DFT results

According to HSE06, CaGaB2O5(OH) [Pna21] has a calculated Eg of 6.18 eV.

According to r²SCAN, Ti4Sn (21-1) [P2_1/m] has a work function of 4.11 eV.

According to r²SCAN+rVV10 shifted to the HSE06 gap, Rb3Bi2ScSe6 [C2/m] has a refractive index along c* at a wavelength of 589 nm of 2.78, a RI at 589 nm (along a) of 3.40 and a refractive index n along [010] at λ = 589 nm of 3.40.

According to r²SCAN shifted to the HSE06 gap, KRhSeS [R3m] has an ordinary refractive index at 589 nm of 3.71 and a refractive index nc at 589 nm of 2.91.

At the r²SCAN level, La2Pd3AgSn4 [P-4m2] shows a G of 28.6 GPa, a Young's modulus of elasticity of 78.1 GPa, a lateral contraction ratio ν of 0.36, a theoretical density of 8.48 g/cc, a bulk modulus of elasticity of 95.0 GPa and an A^U of 0.35.

According to r²SCAN+rVV10 with HSE06 band edges, Mg on Li's site in Cs2LiScCl6 [R-3m] (remark: further charges may be stable) has a spectral width of the emission at T = 300 K (h⁺ capture, initial q = 0) of 0.52 eV.

According to r²SCAN, Ba2MgAu3Al4 [P-4m2] has an interband part of Im ε(ω) at a photon energy of 3 eV of 8.9 and an interband part of Im ε(ω) at a photon energy of 5 eV of 5.6.

At the r²SCAN level, Ag9Au2Zn [P4/mmm] shows a partial DOS of Ag 4d states at EF per eV and Ag atom of 0.041, a partial DOS of Au 5d states at EF per eV and Au atom of 0.058 and a partial DOS of Zn 3d states at EF per eV and Zn atom of 0.005.